DFT results

hcp cadmium metal; GGA-PBEsol; volume of the conventional unit cell (2 atoms) 42.22 Å³